DFT results

At the r2SCAN meta-GGA level, CaCu2Al2 in P4/nmm shows a Ca 3d partial density of states at the Fermi level per eV per Ca atom of 0.49, a Cu 3d partial density of states at the Fermi level per eV per Cu atom of 0.10 and an Al 3p partial density of states at the Fermi level per eV per Al atom of 0.57.

According to r2SCAN meta-GGA, Ni2PdCu in P4/mmm has a Fermi-level density of states of 0.74 per eV per atom.

According to SevenNet-0 (machine-learned potential), WAg3 in Pm-3m has a shear modulus (VRH average) of 33.23 GPa, a Young's modulus E in the Hill approximation of 91.06 GPa, a single-crystal elastic constant C11 of 147.5 GPa, a single-crystal elastic constant C12 of 101.3 GPa, a single-crystal elastic constant C44 of 42.43 GPa and a Poisson's ratio νH in the Hill approximation of 0.370.

At the HSE06 hybrid DFT level, Cu7Si in Fm-3m (uniaxially strained by +0.5% along [110]) (remark: without LO-TO splitting) shows a top zone-centre optical mode of 269 cm-1.

According to r2SCAN meta-GGA, a (10-11)-oriented Zn3GaAlO6 surface in R3m (remark: may be polar) has a surface energy of 1.2 J m⁻².

According to r2SCAN meta-GGA, Ba3Sc2O6 in I4/mmm (absolute temperature 600 K) has a phonon thermal conductivity in the a direction inside one 100 nm grain of 2.3 W/(m K), a b-axis lattice thermal conductivity of a single 100 nm grain of 2.3 W/(m K) and a κL along c in a single 100 nm grain of 1.5 W/(m K).

At the r2SCAN+rVV10 level, NaBiSeS in R3m shows a me* of 0.24 mₑ.

At the r2SCAN+U level, CoV2O6·2H2O in Pnma shows an electron effective mass me* along the a direction of 3.6 mₑ, a me*[010] of 19 mₑ and a me* along c of 43 mₑ.

According to r2SCAN + spin-orbit coupling, La2BiN in P4/nmm (remark: The undoped crystal's own electrons and holes change the coefficient by 10 μV/K or more up to 10²⁰ per cm³ at 300 K, up to 10²⁰ at 600 K and up to 10²¹ at 900 K, and the second set's often at heavier doping and lower temperature too. Those values, of which some even have their sign reversed, hang on the overlap, and on giving electrons and holes the same relaxation time. r2SCAN can close a real gap) has an undoped thermopower at 300 K with ∇T along a of -37 μV/K, an undoped thermopower at 600 K with ∇T along a of -43 μV/K, an undoped thermopower at 900 K with ∇T along a of -40 μV/K, an intrinsic Seebeck coefficient along the c axis at 300 K of 64 μV/K, an intrinsic Seebeck coefficient along the c axis at 600 K of 104 μV/K and an intrinsic Seebeck coefficient along the c axis at 900 K of 135 μV/K.

At the r2SCAN+rVV10 level, MgSnAsP in Cc shows a calculated E_gap of 1.4 eV.

At the MS2 level, scandium aluminate perovskite in Pnma shows an isotropic shear modulus of 130 GPa, an aggregate Young's modulus of 327 GPa, an orientation-averaged Poisson's ratio of 0.259, a single-crystal elastic constant C11 of 452 GPa, a single-crystal elastic constant C12 of 158 GPa and a single-crystal elastic constant C13 of 140 GPa. In the lab, ScAlO3 (Pnma) shows a shear modulus of 140 GPa (perovskite, isotropic aggregate value).

At the r2SCAN+rVV10 with HSE06 band edges level, a CuRhO2(01-12) [R-3m]/MgO(100) [Fm-3m] stack shows a valence band lineup (CuRhO2 measured from MgO) of 1.91 eV and a conduction band lineup (CuRhO2 measured from MgO) of -2.50 eV.